Calculated properties

formula; space group; method; remark; result
CrRuIr2; P4/mmm; PBEsol; -; unit cell volume (4 atoms) 53.17 Å³
KBe4As2P; C2/m; HSE06; -; unit cell volume (16 atoms) 265.8 Å³
Cu6ZnGe; P-6m2; r²SCAN+rVV10; -; "unit cell volume 95.52 Å³; number of formula units Z 1"
SnSiO4; I-4; PET-MAD-S 1.6 (machine-learned potential); -; "unit cell volume (12 atoms) 217.3 Å³; volume per atom 18.11 Å³"
Nb3Cr3N; Fd-3m; r²SCAN+rVV10; -; "unit cell volume 1494 Å³; number of formula units Z 16"
thallium(I) telluride; C2/c; revPBE; it relaxed far from the starting structure; "unit cell volume 5239 Å³; number of atoms in the cell 132"
InGaAlSb3; Imm2; PBEsol; -; "unit cell volume 368.3 Å³; number of formula units Z 2"
purple plague (AuAl2); Fm-3m; rSCAN; -; unit cell volume (Z = 4) 216.8 Å³